DFT results

Q: What does HSE06 give for Rb2MnCl4Br2 (I4/mmm, #139)?
A: The unit cell volume is 542.8 Å³, the number of formula units Z is 2 and the volume per atom is 30.16 Å³.

Task: estimate the HSE06+D3 result for MgCu2-type CaAl2.
Answer: conventional cell volume (24 atoms) 486.7 Å³ and volume per atom 20.28 Å³

Q: What does r2SCAN+rVV10 give for shcherbinaite (V2O5)?
A: The unit cell volume (14 atoms) is 172.5 Å³ and the volume per atom is 12.32 Å³.

Q: What does r2SCAN+rVV10 give for Ba2Ge2Bi (P4/mbm, #127)?
A: The cell volume V (Z = 2) is 318.7 Å³ and the volume per atom is 31.87 Å³.

Q: What does r²SCAN give for Sc4HfSiO4(AsO4)4 (Imma, #74)?
A: The cell volume is 1364 Å³ and the number of atoms in the cell is 120.

Q: What does HSE12 give for La4CoBi2 (Cmmm, #65)?
A: The cell volume V is 430.9 Å³ and the number of formula units Z is 2.

Task: estimate the LDA result for CdZnSi2SbP3 (P1, #1).
Answer: unit cell volume 169.7 Å³ and number of formula units Z 1

Q: What does PET-OMat-S (machine-learned potential) give for HfZr2N (Immm, #71)?
A: The volume of the conventional unit cell is 144.6 Å³ and the number of formula units Z is 2.

Q: What does BLYP give for Sr3Al2SnGe (Imm2, #44)?
A: The volume of the unit cell is 446.0 Å³ and the number of atoms in the cell is 14.

Q: What does r2SCAN+rVV10 give for HfInBiSe (Cm, #8)?
A: The unit cell volume (Z = 40) is 3989 Å³.

Q: What does GGA-PBEsol give for Mn5Co (Amm2, #38)?
A: The cell volume V (12 atoms) is 122.4 Å³.

Task: estimate the PET-OMat-S+D3(BJ) (machine-learned potential) result for CdCl2-type CdBr2 (R-3m, #166).
Answer: unit cell volume (hexagonal axes) 263.1 Å³ and number of atoms in the cell 9